At the r²SCAN level, Mg5Ga6 (Cmmm) shows an elastic stiffness C11 of 130 GPa, an elastic stiffness C12 of 26.6 GPa, an elastic stiffness C13 of 32.6 GPa, an elastic stiffness C22 of 139 GPa, an elastic stiffness C23 of 40.0 GPa and an elastic stiffness C33 of 53.7 GPa. At the r²SCAN level, Sc8IrPd2 (C2/m) shows an ε_2 at 3 eV excluding the intraband (Drude) term of 9.8 and an ε_2 at 5 eV excluding the intraband (Drude) term of 8.8. According to HSE, CaGa2As2O7(0001) (R32) (half a plane of Ca termination above 3 O, from the bulk band edges) has a valence band maximum below the vacuum level of 5.54 eV. According to HSE06 + SOC, p-type transport in Sr3InP3 (Pnma) has a peak relaxation-time-normalized power factor at 300 K of 4.6 ×10¹⁰ W/(m K² s), a peak relaxation-time-normalized power factor at 600 K of 12 ×10¹⁰ W/(m K² s) and a peak relaxation-time-normalized power factor at 900 K of 22 ×10¹⁰ W/(m K² s). According to r²SCAN, Yb5Ag3 (I4/mcm) has an absorption cross section per unit volume of a small sphere in water from 400 to 700 nm of 27 μm²/μm³ and an absorption cross section per unit volume of a small sphere in water from 700 to 1350 nm of 4.7 μm²/μm³. According to r²SCAN, PbCuF6 (P-1) has an elastic stiffness C45 of -3.3 GPa, an elastic stiffness C46 of -1.1 GPa and an elastic stiffness C56 of 18.5 GPa. According to r²SCAN, La2H4S (R-3m) (absolute temperature 600 K) has an a-axis lattice thermal conductivity of a single 100 nm grain of 5.6 W/(m·K), a phonon thermal conductivity in the b direction inside one 100 nm grain of 5.6 W/(m·K) and a c-axis lattice thermal conductivity of a single 100 nm grain of 2.9 W/(m·K). According to HSE06 + SOC, ZnInGeAs3 (Cm) has an undoped conductivity σ divided by scattering time τ at 300 K of 0.0051 ×10¹⁸ per Ω m s, an undoped conductivity σ divided by scattering time τ at 600 K of 0.17 ×10¹⁸ per Ω m s and an undoped conductivity σ divided by scattering time τ at 900 K of 0.76 ×10¹⁸ per Ω m s. According to r2SCAN+rVV10, Rb2OsCl4F2 (I4/mmm) has a magnetization M of 0.00 μ_B/atom. According to r²SCAN, Lu3CO2(131) (C2/c) has a workfunction of 2.67 eV. At the r²SCAN level, ErCuW2O8 (P-1) shows an effective LO phonon energy ħω_LO of 48 meV. According to r²SCAN, a-La0.64Hf0.3Zr0.06O1.68 (remark: a learned potential made the glass) has a static dielectric constant ε_0 of 24.868.